orthorhombic YNiO3
functional: r2SCAN+U
energy above hull: 0.0 meV/atom
states at Fermi level: 0.12 per eV per atom
unenhanced Sommerfeld coefficient: 1.45 mJ/(mol K²)
density: 6.12 g/cm³